Computed values

r²SCAN predicts that Mn₂Co₅SiB₂ (P4/mbm) has a shear modulus of 132 GPa and a Young's modulus of 334 GPa.
r²SCAN gives Ta₂Ni₇ (C2/m) a wavelength (dip in reflectance) of 530 nm and a reflectance (dip in reflectance) of 57 %.
r²SCAN gives Cu2FeSn3S8 (R-3m) (at 600 K) a cubic forces at classical thermal displacements percent of harmonic of 27, a four phonon percent of heat carrying phonons scattering of 19 and a tunnelling percent of conductivity of 16.
r²SCAN predicts that FePt₄Ag (P4/mmm) has an interband ε2 (3 eV) of 11 and an interband ε2 (5 eV) of 5.5.
r²SCAN gives Pt₆SnBi (P4/mmm) a bulk modulus of 196 GPa.
r²SCAN predicts that La₂Pt₇Ga₁₂ (P6̄) has a mean Bader charge (La) of 1.63 e, a mean Bader charge (Pt) of -1.36 e and a mean Bader charge (Ga) of 0.52 e.
r²SCAN predicts that AgIn₂AsS₂ (I4̄m2) has a magnetic moment of 0.00 μB/atom.
r²SCAN gives MgAgIn (P-6m2) a formation energy of -0.10 eV/atom.